Computed values

[HSE06] Na2MnCrSe4 (P2/m): calculated energy band gap = 0.0 eV
[r²SCAN+rVV10] Ag2GeHgS2Se2(010) (Fmm2, no. 42), a half-occupied layer of Ag termination above Se, from the bulk band edges: CBM depth below vacuum = 5.8 eV
[r2SCAN] Na4Pt3RhO8 (C2/m): mean atomic spin moment of rhodium including its induced spin density = 1 μ_B
[r²SCAN+rVV10] C16H26Co2O4P2 (P-1, no. 2): CBM effective mass = 3.70 m_e
[r²SCAN+rVV10 with HSE06 band edges] Pm-3m CuAu3(110) on R3m KNO3(11-20) (remark: this method failed a lab check: a barrier's change between two metals on one substrate): E_c − E_F at the interface = 0.90 eV, E_F − E_v at the interface = 4.15 eV
[r2SCAN] CsNdO7Ta2 (P4/mmm, no. 123): size of the Ta NMR quadrupolar coupling C_Q = 1303 MHz, highest nuclear quadrupole resonance frequency of tantalum = 279 MHz
[r2SCAN] La2N3Zn2 (C2/m, no. 12): reflectance trough wavelength = 620 nm, reflectivity at the dip = 24 %
[r²SCAN+rVV10] ordered Mg0.6Hg0.4Se (I-4m2, no. 119): ratio of bulk to shear moduli (K/G) = 3.43, P-wave velocity V_P = 3.67 km s⁻¹, transverse wave speed c_T = 1.68 km s⁻¹, Debye-averaged speed of sound = 1.90 km s⁻¹, characteristic Debye temperature Θ = 188 K, amorphous limit of the lattice thermal conductivity = 0.43 W/m-K